Computed values

With PBEsol+DMFT, we obtain for AgCuO2 (Pmna) a Sommerfeld parameter γ of 10.356 mJ/(mol K²).